At the hybrid DFT (HSE06) level, a hydrogen–oxygen defect pair (Hᵢ–Oᵢ) in β-Ga₂O₃ shows a (2+/+) CTL above the VBM of 0.89 eV, a (2+/+) CTL below the CBM of 3.30 eV, a (+/-) CTL above the VBM of 2.56 eV and a (+/-) CTL below the CBM of 1.63 eV.
According to vdW-DF3-opt2, Pd₂CuZn₆ [P6̄2m] has a heat of formation of -0.26 eV/atom.
According to DFT (r2SCAN), Rb₂(O₂)F₆ [P1] has a distance to the convex hull of 27 meV/atom, a cohesive energy of 2.47 eV/atom and a crystal density of 2.90 g/cm3.
At the r²SCAN+D3 level, Pb₃Bi(PO₄)₃ [Cc] shows a heat of formation of -2.10 eV/atom.